According to DFT (r2SCAN), magnesium orthovanadate (Cmce) has a unit-cell volume (Z = 4) of 570.6 Å³.